When InGa<sub>3</sub>PSb<sub>2</sub>As in No. 25 (-3% axial strain along [001] at fixed cross-section) is calculated with HSE, the lowest optical phonon at the zone centre (negative if imaginary) is 57.93 cm⁻¹.
When Sr4CaS5 in I4/mmm is calculated with SevenNet-l3i5+D3(BJ) (machine-learned potential), the lowest optical phonon at the zone centre (negative if imaginary) is 49.67 cm⁻¹.